Computed values

compound  symmetry  case  theory  surface ionization energy [eV]
Na2Ga2GeSe6  Fdd2  (1 0 0) slab, outermost layer Se, subsurface Ge, from the bulk band edges  r²SCAN+rVV10  6.60
Cs2CaH4  I4/mmm  (0 0 1) slab  r²SCAN+rVV10  3.69
Ca3AlSb3  Pnma  (101) surface, ending in half a plane of Ca2Sb2 over Ca, from the bulk band edges  DFT-HSE06  3.32
CaCuF4  I4/mcm  (0 0 1) slab, outermost layer a half-occupied layer of Cu, subsurface 2 F, from the bulk band edges  DFT-r2SCAN  7.57
orthorhombic LuFeO3  Pnma  (100) surface, 11.0 Å film  DFT-r2SCAN  4.92
BaBi2F8  C2/m  (0 0 1) slab, outermost layer a half-occupied layer of BaF2, subsurface F, from the bulk band edges  DFT-HSE06  7.38
SnTe  Pnma  (1 0 0) slab, outermost layer Sn, subsurface Te, from the bulk band edges  r²SCAN+rVV10  4.31
AgCd2AlS4  I-42m  (101) surface, ending in half a plane of Ag over S, from the bulk band edges  DFT-HSE06  6.66